Calculations on Pd$_4$PtRh(001) surface (space group C2/m) (film 4.2 angstroms in thickness) with PBEsol+DMFT yield an electronic heat capacity coefficient γ of 47.856 mJ/(mol K²). Calculations on IrCoLiSi (space group F$\bar{4}$3m) (1/1 superlattice) with PBEsol+DMFT yield an electronic heat capacity coefficient γ of 3.468 mJ/(mol K²). With PBEsol+DMFT, we obtain for Sn$_2$AgAuNi (space group P3m1) an electronic heat capacity coefficient γ of 3.840 mJ/(mol K²). With PBEsol+DMFT, we obtain for Sn$_2$FeZr$_6$ (space group P$\bar{6}$2m) an electronic heat capacity coefficient γ of 29.106 mJ/(mol K²).